First-principles data

Within r²SCAN, tetragonal LaNi$_{2}$Sn$_{2}$ (space group P4/nmm, #129) is found to have a formation energy per atom of -0.57 eV per atom.

Within r²SCAN, Be6B2Se9 (space group P31m) is found to have a formation energy per atom of -0.67 eV per atom.

Within rev-vdW-DF2, orthorhombic NaH$_{2}$S(SeH) (space group Pmc2$_{1}$, #26) is found to have a formation energy per atom of -0.34 eV per atom.

Within r2SCAN+D3(BJ), tetragonal ruthenium disulphide (space group P4$_{2}$/mnm, #136) is found to have a formation energy per atom of -0.47 eV per atom. As measured, RuS2 (Pa-3) has a formation enthalpy of -47 kcal/mol, or -0.679 eV/atom (298 K).

hexagonal Pt$_{2}$AgB (space group P$\bar{6}$m2, #187) was studied in r²SCAN, where its formation energy per atom equals -0.16 eV per atom.

orthorhombic BaOs$_{2}$B$_{2}$ (space group Fddd, #70) was studied in r²SCAN, where its formation energy per atom equals -0.12 eV per atom.

hexagonal TiCuGa (space group P6$_{3}$/mmc, #194) was studied in r²SCAN, where its formation energy per atom equals -0.38 eV per atom.

hexagonal Lu$_{2}$TaAlC$_{2}$ (space group P6$_{3}$/mmc, #194) was studied in r²SCAN, where its formation energy per atom equals -0.61 eV per atom.

Within LDA, MgCu2 (space group Fd-3m) (remark: doubtful: it includes the strain energy of another functional's geometry) is found to have a formation energy per atom of -0.13 eV per atom. In experiments on MgCu2 (Fd-3m), the formation enthalpy is -35 kJ/mol (C15).

hexagonal Ta$_{2}$NbS$_{6}$ (space group P6$_{3}$/mcm, #193) was studied in PBE, where its formation energy per atom equals -1.06 eV per atom.

Within r²SCAN, tetragonal Ni$_{3}$CdZn$_{2}$ (space group P4/mmm, #123) is found to have a formation energy per atom of -0.14 eV per atom.

orthorhombic LaHfN$_{2}$F (space group Imma, #74) was studied in HSE06, where its formation energy per atom equals -2.17 eV per atom.